Calculations on trigonal Al₂Pt₃Ti [No. 164] with r2SCAN meta-GGA yield a colour CIELAB (L*) of 77, a colour CIELAB (a*) of 1, a colour CIELAB (b*) of 11 and a colour CIELAB (C*) of 11. With HSE06 hybrid DFT, we obtain for antisite Te on the Zn sublattice in monoclinic ordered ZnTe₀.₅S₀.₅ [No. 8] (site 2a at 0.23 0 0.75) a transition level above valence band (+2/+1) of 0.12 eV, a transition level below conduction band (+2/+1) of 1.98 eV, a transition level above valence band (+1/0) of 0.70 eV, a transition level below conduction band (+1/0) of 1.41 eV, a transition level above valence band (0/-1) of 1.38 eV and a transition level below conduction band (0/-1) of 0.72 eV. Calculations on tetragonal MgPScY₂ [No. 123] with DFT (PBEsol) yield a lowest optical phonon at the zone centre (negative if imaginary) of 84.27 cm⁻¹. Calculations on La4CoAg [P21/m] with r2SCAN meta-GGA yield an energy above hull of 51 meV/atom, a cohesive energy of 3.96 eV/atom and a density of 6.74 g/cm³. Experiment gives Nb0.75Ti0.25 (alloy, Im-3m) a resistivity of 35 μΩ cm (300 K, arc-melted, cold rolled, annealed 70 h at 1000 C, water quenched). With r2SCAN meta-GGA, we obtain for orthorhombic Nb₃Ti [No. 71] a resistivity at 300 K of 46.5 μΩ cm. Calculations on rhombohedral DySbTe₃ [No. 160] with r²SCAN, of the electrons alone, at long wavelengths yield a birefringence of 0.739 and a refractive index of 3.997. With r2SCAN meta-GGA, we obtain for 119Sn Mössbauer spectroscopy of tetragonal As₃Cu₄SnSr₂ [No. 115] an isomer shift against CaSnO3 or SnO2 (Sn) of 2.23 mm/s, a quadrupole splitting (Sn) of 2.25 mm/s, a field gradient Vzz (Sn) of -27.1 ×10²¹ V/m² and a field gradient's asymmetry (Sn) of 0.00. With r2SCAN meta-GGA, we obtain for tetragonal Ag₂InS₄Zn [No. 82] an electrons per atom (filled shells, In 5p) of 1.6, an electrons per atom (filled shells, S 3p) of 4.9 and a band centre from the Fermi level (filled shells, S 3p) of -2.69 eV. Calculations on monoclinic BrCa₄Cl₃Se₂ [No. 8] with PET-OMAD-S+D3(BJ) (machine-learned potential) yield a bulk modulus of 30 GPa. Calculations on TaRhSn [F-43m] with r²SCAN with spin–orbit coupling (remark: The undoped crystal's own electrons and holes change the coefficient by 10 μV/K or more up to 10¹⁸ per cm³ at 900 K, and the second set's often at heavier doping and lower temperature too. Those values hang on the gap, and on giving electrons and holes the same relaxation time. HSE06 gives these bands a gap of 1.45 eV) yield a undoped Seebeck coefficient (600 K) of -545 μV/K and a undoped Seebeck coefficient (900 K) of -308 μV/K. Calculations on monoclinic BiDyK₂S₄ [No. 10] with r²SCAN+rVV10 shifted to the HSE06 gap yield a refractive index at long wavelengths of 2.44, an electronic permittivity of 5.95, a refractive index at 589 nm of 2.62, a birefringence at long wavelengths of 0.194, a birefringence at 589 nm of 0.256 and a Abbe number of 11. Calculations on tetragonal tungsten tetrabromide oxide [No. 79] with r²SCAN+rVV10 and r²SCAN yield an electron Frohlich coupling of 1.21, an electron polaron binding of 48 meV, an electron polaron mass of 1.4 m_e and a mean longitudinal polar phonon of 37 meV. With r2SCAN meta-GGA, we obtain for orthorhombic Ca₄RhZn₃ [No. 25] a nearest neighbours (Rh–Zn) of 2.50 Å, a nearest neighbours (Zn–Zn) of 2.54 Å, a nearest neighbours (Ca–Rh) of 2.95 Å and a nearest neighbours (Ca–Zn) of 3.03 Å. With r2SCAN meta-GGA, we obtain for hexagonal Ga₂Hf₆Mn [No. 189] an electrons per atom (filled shells, Hf 5d) of 3.0, a band centre from the Fermi level (filled shells, Hf 5d) of -1.70 eV, an electrons per atom (filled shells, Mn 3d) of 5.8, a band centre from the Fermi level (filled shells, Mn 3d) of -2.40 eV, an electrons per atom (filled shells, Ga 4s) of 1.1 and a band centre from the Fermi level (filled shells, Ga 4s) of -6.63 eV. Calculations on Sn(101) (I4₁/amd)/ZrB₂(112̄0) (P6/mmm), lattice match 4 with r²SCAN+rVV10 yield a work of separation of 2.52 J/m², a shortest distance across of 2.43 Å and a contact potential of -0.0710 eV. With r2SCAN meta-GGA, we obtain for SrLu2O4 [Cmcm] (at 600 K) a frequency below which heat is carried in 100 nm grains (50%) of 89 cm-1 and a frequency below which heat is carried in 100 nm grains (90%) of 192 cm-1. With r2SCAN meta-GGA, we obtain for Ac2ZrP2N6 [R-3m] an energy above hull of 0.0 meV/atom, a cohesive energy of 5.82 eV/atom, a density of 7.38 g/cm³ and a formation energy with spin-orbit coupling of -1.430 eV/atom. Calculations on the (101̄4) facet of rhombohedral OZr₄ [No. 148] with r2SCAN meta-GGA yield a surface energy of 1.99 J/m². With r²SCAN+rVV10 with HSE06 band edges, we obtain for interstitial H in hexagonal Rb₂Se₂ [No. 189] (remark: further charges may be stable) a zero phonon line (electron capture at charge 0) of 0.90 eV, a relaxation energy (electron capture at charge 0) of 0.55 eV, a mean phonon energy (electron capture at charge 0) of 23 meV, a lower bound on the Huang Rhys factor (electron capture at charge 0) of 24.1 and a classical barrier to nonradiative capture (electron capture at charge 0) of 0.06 eV. Calculations on tetragonal KOPaS₂ [No. 123] with r2SCAN meta-GGA yield a calculated least direct gap with spin-orbit coupling of 1.40 eV. Calculations on MgTaRh2 [P4/mmm] with SevenNet-0 (machine-learned potential) (remark: doubtful: it relaxed to a cell whose proportions differ from the given one's by over 8%) yield a lowest optical phonon at the zone centre (negative if imaginary) of 63.50 cm⁻¹. Calculations on rhombohedral Cr₃Hf₂Mn [No. 166] with r²SCAN-L yield a density of states within about 0.4 eV of the Fermi level of 0.816 states/eV per atom. With r²SCAN+U+rVV10, we obtain for trigonal BiCl₆TlV [No. 163] a mean electron effective mass of 2.70 electron masses. Calculations on hexagonal dinickel phosphide [No. 189] with r2SCAN meta-GGA yield a highest phonon frequency of 465 cm-1, a mean phonon frequency of 222 cm-1, a Debye temperature of the mean phonon frequency of 425 K, a widest phonon gap of 44 cm-1, a zero point energy of 41.2 meV/atom and an isochoric specific heat at 298 K of 0.451 J/(g K). With r2SCAN meta-GGA, we obtain for orthorhombic Ba₂Cu₃O₇Sr [No. 47] a net magnetic moment of 0.00 μB per atom. With r2SCAN meta-GGA, we obtain for InAlO3 [R-3] a calculated least direct gap of 3.55 eV. Calculations on tetragonal F₂O₅Ra₃Sc₂ [No. 139] with r2SCAN meta-GGA yield a field gradient Vzz (Sc) of 4.56 ×10²¹ V/m², a field gradient's asymmetry (Sc) of 0.00, a quadrupole coupling size (Sc) of 24.3 MHz, a highest NQR line (Sc) of 5.20 MHz, a field gradient Vzz (F) of 0.96 ×10²¹ V/m² and a field gradient's asymmetry (F) of 0.00. Calculations on monoclinic CrF₅Y [No. 14] with r²SCAN+U yield a bulk modulus of 26 GPa. With r2SCAN meta-GGA, we obtain for monoclinic CrHf₂S₆Tl₂ [No. 12] a field gradient Vzz (Tl) of -10.2 ×10²¹ V/m², a field gradient's asymmetry (Tl) of 0.20, a field gradient Vzz (Cr) of 6.57 ×10²¹ V/m², a field gradient's asymmetry (Cr) of 0.24, a quadrupole coupling size (Cr) of 23.8 MHz and a highest NQR line (Cr) of 12.0 MHz. With HSE06 hybrid DFT, we obtain for Rb2CeThS4 [P2/m] a calculated band gap of 0.00 eV. Calculations on the (101̄0) facet of hexagonal GeSi₂Ti₃Zr₃ [No. 189] (6.1 Å film) with PET-OMAD-S (machine-learned potential) yield a surface energy of 2.24 J/m². Calculations on the N-Sr pair (N_O–Sr_La) in hexagonal lanthanum sesquioxide with HSE06 hybrid DFT (remark: N_O–Sr_La(+6) may not be converged) yield a metastable transition level above valence band (+6/+5) of 0.70 eV and a metastable transition level below conduction band (+6/+5) of 4.60 eV.